Q: What does r2SCAN give for BC<sub>2</sub>Sc<sub>2</sub> (space group Fmmm)?
A: The unit cell volume is 238.2 Å³ and the number of formula units Z is 4.

Task: estimate the r²SCAN+rVV10 result for Nb3Ge2 (space group P4/mbm).
Answer: unit cell volume 166.1 Å³ and number of atoms in the cell 10